Simulation summary

| Crystal | Space group | Theory | Direct absorption onset at α = 10 μm⁻¹ [eV] | α$_{direct}$ at λ = 589 nm [per μm] | Ideal solar conversion efficiency of a 0.5 micron thick PV cell without phonon-assisted absorption [%] |
|---|---|---|---|---|---|
| cubic perovskite CsCaF3 | Pm-3m | r²SCAN shifted to the HSE06 gap | 10.05 | 0.00 | 0.0 |